{"compound": "Mg3ZnSe4", "space_group": "P-43m", "method": "PET-MAD-S 1.6 (machine-learned potential)", "formation energy [eV/atom]": -1.31}
{"compound": "Ca4Pd3", "space_group": "C2/m, #12", "method": "r2SCAN", "unscreened plasma energy of free electrons [eV]": 3.94, "least unscreened plasma energy over polarisations [eV]": 3.35, "lowest plasmon [eV]": 9.12, "plasmonic quality −ε1/ε2 at 633 nm": 0.88, "sunlight absorbed by an opaque piece [%]": 40, "daylight through a 10 nm film [%]": 54}
{"compound": "AgInSeS", "space_group": "I212121, #24", "method": "HSE06 with spin–orbit coupling", "undoped conductivity over relaxation time (900 K) [×10¹⁸ per Ω m s]": 0.0026}
{"compound": "AlIn3N4", "space_group": "Amm2, #38", "method": "LDA", "remark": "doubtful: it includes the strain energy of another functional's geometry", "energy of mixing from AlN and InN in the P42/mnm structure [meV/atom]": 52.85}